Calculations on SnAg2BeTe3Se (P1, #1) with PBEsol yield a cell volume (Z = 1) of 222.9 Å³.
With r2SCAN+rVV10, we obtain for Cd2AgY (Cmcm, #63) a conventional cell volume (16 atoms) of 352.8 Å³ and a volume per atom of 22.05 Å³.
With PET-OMAD-S (machine-learned potential), we obtain for ZnCu (P4mm) a unit-cell volume (Z = 3) of 74.28 Å³ and a volume per atom of 12.38 Å³.
Calculations on Ga2In2SeS2Te (Cm, #8) with rVV10 yield a conventional cell volume of 446.4 Å³, a number of formula units Z of 2 and a volume per atom of 27.90 Å³.
Calculations on Nb3Ru2Mo (Amm2) with r2SCAN+D3(BJ) yield a conventional cell volume (Z = 2) of 190.1 Å³.
With HISS+SOC, we obtain for AuScS2 (P3m1, #156) a volume of the conventional unit cell of 82.33 Å³ and a number of atoms in the cell of 4.
With r2SCAN, we obtain for Co2FeSi3 (P212121, #19) a cell volume (Z = 4) of 258.0 Å³ and a volume per atom of 10.75 Å³.
With r2SCAN+U, we obtain for WO3 (R3, #146) a unit cell volume (hexagonal axes) of 814.1 Å³ and a number of atoms in the cell of 48.
Calculations on Ag2GeBr4 (Fdd2) with r2SCAN+rVV10 yield a volume of the unit cell of 1505 Å³, a number of formula units Z of 8 and a volume per atom of 26.87 Å³.
With LDA, we obtain for Cs2MgPb (Cmcm) a conventional cell volume of 698.8 Å³ and a number of formula units Z of 4.
Calculations on CdAl2GeO6 (R3) with SevenNet-l3i5 (machine-learned potential) yield a unit cell volume (hexagonal axes) of 300.5 Å³ and a number of atoms in the cell of 30.
Calculations on SbAsP (P-3m1, #164) with r2SCAN yield a unit cell volume of 157.0 Å³ and a number of atoms in the cell of 6.
Calculations on Mg3As2Cl12 (P3, #143) with r2SCAN+rVV10 yield a unit-cell volume (Z = 1) of 438.6 Å³.
With r2SCAN, we obtain for BiRh2PS2 (P21, #4) a volume of the conventional unit cell of 211.8 Å³, a number of formula units Z of 2 and a volume per atom of 17.65 Å³.
With r2SCAN, we obtain for Ag9Zr (C2/m, #12) a cell volume V (20 atoms) of 354.0 Å³.
Calculations on AgPd2Y4 (R-3m, #166) with PET-OMat-S (machine-learned potential) yield a volume of the conventional unit cell (hexagonal axes, 21 atoms) of 524.1 Å³.
Calculations on InSe (R-3m) with rVV10 yield a cell volume (hexagonal axes, 12 atoms) of 372.4 Å³.
Calculations on PdMnF6 (R-3, #148) with r2SCAN+U yield a unit cell volume (hexagonal axes) of 301.4 Å³ and a number of formula units Z of 3.
Calculations on NbTiHfN3 (I4mm, #107) with r2SCAN yield a volume of the unit cell of 128.9 Å³ and a number of formula units Z of 2.
With PBE, we obtain for fluorite-type In2Pt a cell volume (Z = 4) of 270.6 Å³.
With PBE0, we obtain for antifluorite Li2Te (Fm-3m, #225) a cell volume V (Z = 4) of 273.0 Å³.
Calculations on Zn2Li2AsP (P-4m2, #115) with MACE-MPA-0 (machine-learned potential) yield a unit cell volume (6 atoms) of 100.9 Å³.
With r2SCAN+rVV10, we obtain for InZnCsCl4 (P21/m, #11) a cell volume V (Z = 2) of 414.0 Å³ and a volume per atom of 29.57 Å³.
With r2SCAN, we obtain for NiSrO3 (Pm-3m, #221) a cell volume of 54.75 Å³ and a number of atoms in the cell of 5.
With PBE, we obtain for PrSiB3 (I-4m2, #119) a volume of the unit cell (40 atoms) of 530.8 Å³ and a volume per atom of 13.27 Å³.
Calculations on La3Au2Pb4 (C2/m) with PBEsol yield a conventional cell volume (18 atoms) of 509.6 Å³.
Calculations on MoSi2-type AlCr2 with AM05 yield a unit cell volume of 72.99 Å³ and a number of formula units Z of 2.
With SevenNet-l3i5+D3(BJ) (machine-learned potential), we obtain for GaIn3N4 (Cm, #8) a unit cell volume (16 atoms) of 234.2 Å³.
Calculations on Y3Si (R-3m, #166) with r2SCAN yield a unit-cell volume (hexagonal axes, Z = 3) of 365.2 Å³.
Calculations on GaCs2F5 (P4/mmm, #123) with HISS yield a conventional cell volume (8 atoms) of 173.7 Å³.
Calculations on Cu2GeTe2S (Imm2) with r2SCAN yield a volume of the unit cell (Z = 2) of 285.1 Å³.
With PET-MAD-S 1.6 (machine-learned potential), we obtain for AlInSb2 (P3m1, #156) a unit cell volume of 385.9 Å³ and a number of formula units Z of 3.